Q: What does DFT-r2SCAN give for amorphous Co$_{63}$Ti$_{14}$Ta$_{12}$B$_{11}$ alloy (at.%) (remark: a learned potential made the glass)?
A: The density is 9.46 g/cm³.